Calculated properties

DFT-r2SCAN run on RuAl3 (P63/mmc), -2% biaxial strain in the (11-20) plane finished: out-of-plane strain ε⊥ for the (11-20) orientation = 1.220 %
DFT-HSE06 run on wurtzite CdTe, +1% biaxial strain in the (11-20) plane finished: out-of-plane strain ε⊥ for the (11-20) orientation = -0.926 %